Computed values

Compound	Space group	Case	Method	Transverse speed of sound in a polycrystal [km/s]	Elastic Debye temperature [K]
SnCa3Te4	Pm-3m, no. 221	-	SG4	2.183	229.3
Al2Fe9Ge	P-3m1, no. 164	-	DFT-r2SCAN	3.122	452.7
ordered Zn0.5Mg0.5Se	Cm, no. 8	Cm ordered phase	PET-OMAD-S (machine-learned potential)	2.082	240.7
InCuAg2S4	Ama2, no. 40	-	PET-OMat-S (machine-learned potential)	1.525	182.6
Mg3Co2Mn	P4/mmm, no. 123	in the MnCo2Tl3 lattice	DFT-HSE06	2.535	299.6
Ti2NbMo5	P4/mmm	-	PET-OMAD-S (machine-learned potential)	2.267	306.0
Co9Ti2Ta	P-3m1, no. 164	-	DFT-PBEsol	3.626	537.9
CsTlCu2Br4	I222	-	DFT-PBEsol	0.698	72.97
Ba5Mg	P4/mmm	-	DFT-HSE06	1.418	119.6
Nb2Lu2S3O5	P1, no. 1	-	DFT-PBEsol	2.600	349.0
TaYN2	P3m1, no. 156	P3m1 site ordering, fraction of unlike pairs = 38%	MACE-MPA-0 (machine-learned potential)	3.596	517.9
GaSc3In2N6	Pm, no. 6	-	DFT-r2SCAN	4.320	631.4
V2BiYO8	I-4m2, no. 119	-	PET-OMAD-S (machine-learned potential)	2.794	391.2
Pd3Co2MnTi3Zr3	Cmm2, no. 35	-	SevenNet-l3i5 (machine-learned potential)	1.792	239.3
BaSr2CaO4	Cmmm	-	rigid-ion Morse (force field)	2.866	370.2
Zr3TaC2	C2/m	-	DFT-PBEsol	2.842	376.7
KInAs	C2/m	-	DFT-r2SCAN	1.684	178.2
SnSi5	R32, no. 155	-	DFT-r2SCAN	4.215	494.9
Ca3SrTeS3	Amm2, no. 38	-	PET-MAD-S 1.6 (machine-learned potential)	3.176	351.0
Al2HF5	C2, no. 5	-	DFT-r2SCAN	4.631	685.1
AlCuPt2	Pmmm, no. 47	-	DFT-r2SCAN	2.369	330.1
AlGa2P2Sb	Cm	-	DFT-PBEsol	3.143	367.0
BeCd3Se2Te2	Cmm2	-	DFT-PBEsol	1.822	201.2
La6AlInC2	Fm-3m	-	DFT-HSE06	2.731	293.0
Pb5Sn3	P-43m, no. 215	-	PET-MAD-S 1.6 (machine-learned potential)	1.378	135.5
Sn3AlTa2	Fmm2, no. 42	-	DFT-HSE06	2.439	288.4
VSr3PO8	R3m, no. 160	-	PET-OMAD-S (machine-learned potential)	3.015	423.8
ZnMgCdS3	Pm, no. 6	-	PET-OMAD-S (machine-learned potential)	2.320	276.8
NiMnCo6Fe8	Fmmm, no. 69	-	MEAM (force field)	3.057	450.1
HgPb2S2I2	C2/m, no. 12	-	DFT (LDA)	1.296	139.1
Al3P2As	C2/m, no. 12	C2/m ordered phase	PET-MAD-S 1.6 (machine-learned potential)	4.116	530.2